Computed values

Crystal & Symmetry & Case & Method & ⟨dNN⟩ [Å] & Vertical distance between the film's topmost and bottommost nuclei [Å] & Minimum nearest-neighbour distance [Å] \\
\hline
rubidium copper telluride RbCuTe₃ & No. 15 & (001) face, 3.8 Å film & r2SCAN meta-GGA & 2.700 & 2.651 & 2.486 \\